Computed values

compound & space group & theory & result \\
\hline
Ba4SbCl5 & Immm & vdW-DF-C09 & ΔH$_{f}$ -2.5 eV atom⁻¹ \\
MnPdAs & P2$_{1}$/m & r2SCAN & number of electrons in occupied 4p states per As atom 3.8; band center ε_4p − E$_{F}$ of occupied As states -4.08 eV \\